DFT results

Q: What does DFT-PBEsol give for K (Im-3m)?
A: The theoretical density is 0.917 g/cc.
Experiment gives it a density of 0.87 g/cm³ (288 to 293 K).

Task: estimate the DFT-PBEsol result for GdAgOSe (I41md, No. 109).
Answer: theoretical density 7.877 g/cc, mean NN distance 2.344 Å, lattice parameter a 5.335 Å, lattice constant c 10.67 Å and O-site bond length averaged over the 6 nearest neighbours 2.570 Å

Q: What does DFT-r2SCAN give for Si3As4O12 (R3, No. 146)?
A: The theoretical density is 3.06 g/cc, the ΔE vs. competing phases is 63 meV/atom and the cohesive energy per atom is 5.17 eV per atom.

Task: estimate the r²SCAN+rVV10 result for TaCCl (Pmmn, No. 59) (spin polarization neglected).
Answer: theoretical density 6.92 g/cc, cohesive energy per atom 6.58 eV per atom and total density of states (TDOS) at E_F 0.001 per eV per atom

Q: What does DFT-r2SCAN give for Ni2Po2Cl (R-3m, No. 166)?
A: The theoretical density is 8.66 g/cc, the ΔE vs. competing phases is 118 meV/atom, the cohesive energy per atom is 3.24 eV per atom and the total density of states (TDOS) at E_F is 0.41 per eV per atom.

Task: estimate the DFT-PBE result for GdPaO4 (R-3m).
Answer: theoretical density 9.30 g/cc, ΔE vs. competing phases -147 meV/atom and cohesive energy per atom 7.53 eV per atom

Q: What does DFT-r2SCAN give for Er2ScNi2 (P4/mbm, No. 127)?
A: The theoretical density is 8.31 g/cc, the ΔE vs. competing phases is 40 meV/atom and the total density of states (TDOS) at E_F is 0.72 per eV per atom.

Q: What does DFT-r2SCAN give for LaCo2SiB (I4mm, No. 107)?
A: The theoretical density is 6.61 g/cc, the cohesive energy per atom is 5.34 eV per atom and the total density of states (TDOS) at E_F is 0.482 per eV per atom.

Q: What does r²SCAN+rVV10 give for Tl3SeCl (R3c)?
A: The theoretical density is 7.19 g/cc and the cohesive energy per atom is 2.79 eV per atom.

Task: estimate the DFT-PBE result for Hf2GeH4 (I4/mcm).
Answer: theoretical density 10.89 g/cc, ΔE vs. competing phases 142 meV/atom, cohesive energy per atom 3.92 eV per atom and total density of states (TDOS) at E_F 0.30 per eV per atom

Task: estimate the DFT-r2SCAN result for SrAlSiH (P3m1).
Answer: theoretical density 3.11 g/cc, ΔE vs. competing phases -54 meV/atom and cohesive energy per atom 3.62 eV per atom

Task: estimate the r²SCAN+D4 result for LuCuSeS (P21/m, No. 11) (spin polarization neglected).
Answer: theoretical density 6.98 g/cc

Task: estimate the DFT-PBE result for RbTaF6 (P312).
Answer: theoretical density 3.38 g/cc and cohesive energy per atom 5.26 eV per atom

Task: estimate the DFT-r2SCAN result for Li2RhPd4Al3 (R-3m, No. 166) (spin polarization neglected).
Answer: theoretical density 7.76 g/cc, cohesive energy per atom 4.43 eV per atom and total density of states (TDOS) at E_F 0.431 per eV per atom

Q: What does DFT-r2SCAN give for thortveitite (Sc2Si2O7) (C2/m)?
A: The theoretical density is 3.39 g/cc, the ΔE vs. competing phases is -31 meV/atom and the cohesive energy per atom is 6.83 eV per atom.
Experimentally, it has a density of 3.3 g/cm³ (thortveitite).

Q: What does DFT-r2SCAN give for YCuGe (P63/mmc, No. 194)?
A: The theoretical density is 6.52 g/cc, the ΔE vs. competing phases is -61 meV/atom, the cohesive energy per atom is 4.74 eV per atom and the total density of states (TDOS) at E_F is 0.29 per eV per atom.

Q: What does DFT-PBE give for Be10O7N2 (R3m, No. 160)?
A: The theoretical density is 2.87 g/cc, the ΔE vs. competing phases is 29 meV/atom and the cohesive energy per atom is 5.93 eV per atom.

Task: estimate the DFT-r2SCAN result for zirconium selenite (Zr(SeO3)2) (P21, No. 4).
Answer: theoretical density 3.96 g/cc, ΔE vs. competing phases 11 meV/atom and cohesive energy per atom 4.86 eV per atom
When Zr(SeO3)2 (phase not stated) is measured, the density is 4.3 g/cm³.

Q: What does r²SCAN+rVV10 give for NaMgBi (P4/nmm)?
A: The theoretical density is 4.99 g/cc, the ΔE vs. competing phases is -96 meV/atom and the cohesive energy per atom is 2.35 eV per atom.

Task: estimate the DFT-r2SCAN result for LiMo2Al5 (P4/mmm).
Answer: theoretical density 4.75 g/cc, ΔE vs. competing phases 45 meV/atom, cohesive energy per atom 4.13 eV per atom and total density of states (TDOS) at E_F 0.09 per eV per atom

Q: What does DFT-r2SCAN give for Ba3IBr2F3 (P4/nmm, No. 129)?
A: The theoretical density is 5.18 g/cc, the ΔE vs. competing phases is 2 meV/atom and the cohesive energy per atom is 4.77 eV per atom.

Task: estimate the r²SCAN+rVV10 result for Sc(SO4)Cl (Pnma, No. 62).
Answer: theoretical density 2.69 g/cc, ΔE vs. competing phases 2 meV/atom and cohesive energy per atom 5.18 eV per atom

Q: What does DFT-r2SCAN give for Ni2ZnB (C2/m, No. 12)?
A: The theoretical density is 8.15 g/cc, the ΔE vs. competing phases is -4 meV/atom, the cohesive energy per atom is 4.53 eV per atom and the total density of states (TDOS) at E_F is 0.34 per eV per atom.

Q: What does DFT-r2SCAN give for Li5MgSi2 (P-4m2, No. 115)?
A: The theoretical density is 1.56 g/cc, the cohesive energy per atom is 2.62 eV per atom and the total density of states (TDOS) at E_F is 0.256 per eV per atom.